Computed values

Q: What does DFT (r2SCAN) give for Pd<sub>5</sub>SbSe (P4/mmm, no. 123)?
A: The unit cell volume is 118.2 Å³, the number of formula units Z is 1 and the volume per atom is 16.89 Å³.

Task: estimate the MACE-MPA-0 (machine-learned potential) result for B2 IrAl.
Answer: unit cell volume (Z = 1) 27.26 Å³ and volume per atom 13.63 Å³

Q: What does PET-OMAD-S (machine-learned potential) give for CdGa<sub>4</sub>P<sub>4</sub>Se (R3m, no. 160)?
A: The unit cell volume (hexagonal axes) is 643.5 Å³ and the number of atoms in the cell is 30.

Task: estimate the r²SCAN+rVV10 result for YRuGaSb<sub>3</sub> (P4/nmm, no. 129).
Answer: unit cell volume 280.9 Å³, number of atoms in the cell 12 and volume per atom 23.41 Å³

Q: What does DFT (r2SCAN) give for Tl<sub>2</sub>BaLa<sub>2</sub>O<sub>7</sub> (P4<sub>2</sub>/mnm, no. 136)?
A: The unit cell volume is 786.2 Å³, the number of atoms in the cell is 48 and the volume per atom is 16.38 Å³.

Q: What does DFT (r2SCAN) give for cesium hexachlororuthenate(IV) (Fm-3m, no. 225)?
A: The unit cell volume (36 atoms) is 1089 Å³.

Task: estimate the DFT-PBEsol result for MoRhCu<sub>4</sub> (F-43m, no. 216).
Answer: unit cell volume (Z = 4) 292.5 Å³

Task: estimate the DFT (r2SCAN) result for Ge<sub>2</sub>OF<sub>2</sub> (P4<sub>2</sub>/nmc, no. 137) (remark: doubtful: it relaxed to a cell whose proportions differ from the given one's by over 8%).
Answer: unit cell volume (Z = 4) 336.6 Å³ and volume per atom 16.83 Å³

Task: estimate the DFT-PBEsol result for Fe2Co7Al3 (Immm).
Answer: unit cell volume (24 atoms) 265.5 Å³ and volume per atom 11.06 Å³

Task: estimate the MACE-MPA-0 (machine-learned potential) result for Ca<sub>2</sub>Pd<sub>2</sub>Cd (Immm, no. 71).
Answer: unit cell volume (Z = 2) 233.4 Å³ and volume per atom 23.34 Å³

Q: What does r²SCAN+U+rVV10 give for V<sub>4</sub>O<sub>3</sub>F<sub>2</sub> (P-3m1, no. 164)?
A: The unit cell volume (9 atoms) is 95.94 Å³ and the volume per atom is 10.66 Å³.

Task: estimate the MACE-MPA-0 (machine-learned potential) result for KNdO<sub>2</sub> (R-3m, no. 166).
Answer: unit cell volume (hexagonal axes, Z = 3) 220.4 Å³

Q: What does DFT-PBEsol give for CsTlP<sub>2</sub>S<sub>6</sub> (Imm2, no. 44)?
A: The unit cell volume (20 atoms) is 535.2 Å³ and the volume per atom is 26.76 Å³.

Task: estimate the SevenNet-0 (machine-learned potential) result for HfSc<sub>3</sub>Ir<sub>2</sub> (Fmm2, no. 42).
Answer: unit cell volume 481.9 Å³ and number of formula units Z 4

Q: What does DFT (r2SCAN) give for Ag<sub>2</sub>ZnSiO<sub>4</sub> (I-4, no. 82)?
A: The unit cell volume is 207.1 Å³ and the number of atoms in the cell is 16.

Q: What does DFT (r2SCAN) give for Ca3CrN3 (Cmcm)?
A: The unit cell volume (Z = 4) is 431.8 Å³.